Calculated properties

Li<sub>4</sub>SnSiP<sub>4</sub> (Amm2, no. 38); DFT-PBEsol; conventional cell volume 360.5 Å³; number of formula units Z 2